According to r2SCAN+rVV10, Hf2S4Si2Te3 (P-1) has a unit cell volume (Z = 2) of 617.1 Å³ and a volume per atom of 28.05 Å³.

According to MACE-MPA-0 (machine-learned potential), AgCs2K3O2Te (P-4m2) has a conventional cell volume of 315.8 Å³ and a number of atoms in the cell of 9.

According to DFT (r2SCAN), Co2La (P6/mmm) has a unit cell volume (3 atoms) of 59.25 Å³.

According to r2SCAN+U, Fr2Np3O8(TeO3)2 (P-1) has a unit cell volume of 422.5 Å³ and a number of formula units Z of 1.

At the LAK level, AsGa2In2P3 (Fmm2) shows a cell volume (32 atoms) of 783.4 Å³.

According to PET-MAD-S 1.6+D3(BJ) (machine-learned potential), Mg2Ga2Se5 (P-3m1) has a unit-cell volume of 207.6 Å³ and a number of atoms in the cell of 9.

According to r2SCAN+rVV10, Br6Na5Tl (C2/m) has a unit-cell volume (24 atoms) of 663.1 Å³.

At the r2SCAN+SOC level, AgCsPo (P4/nmm) shows a cell volume (Z = 2) of 233.4 Å³.

At the DFT (r2SCAN) level, La6GaPb2 (Amm2) shows a unit cell volume of 591.1 Å³ and a number of atoms in the cell of 18.

At the DFT (PBEsol) level, ZnGa2Se2S2 (C2) shows a cell volume V of 305.5 Å³ and a number of atoms in the cell of 14.

At the rev-vdW-DF2 level, SiSe2 (silicon diselenide) (P-3m1) shows a volume of the conventional unit cell (Z = 1) of 64.92 Å³ and a volume per atom of 21.64 Å³.

At the DFT (PBEsol) level, HfLi2 (P6/mmm) shows a unit cell volume of 54.56 Å³ and a number of atoms in the cell of 3.